DFT results

1. OsBi2 (space group Pnnm): r2SCAN meta-GGA volume 24 Å³ per atom
2. PbTiO4 (space group P21/c): r2SCAN meta-GGA density 7.31 g/cm³, energy above competing phases 65 meV/atom, cohesive energy 5.22 eV/atom